| Compound | Space group | Method | Strongest infrared line [cm-1] | Strongest infrared line's intensity [km/mol] | Total infrared intensity [km/mol] | Highest polar longitudinal frequency [cm-1] |
|---|---|---|---|---|---|---|
| LiDyS2 | R-3m, rhombohedral | r²SCAN | 181 | 1492 | 2196 | 359 |
| CsAsF4 | P21, monoclinic | r²SCAN | 365 | 387 | 1307 | 652 |